DFT results

1. TlBi3O4Cl2 (Amm2, No. 38): r2SCAN+rVV10 unit cell volume 390.6 Å³, number of atoms in the cell 20, volume per atom 19.53 Å³
2. TaW2Mo4 (Cm): PET-OMAD-S (machine-learned potential) unit-cell volume 220.0 Å³, number of formula units Z 2, volume per atom 15.72 Å³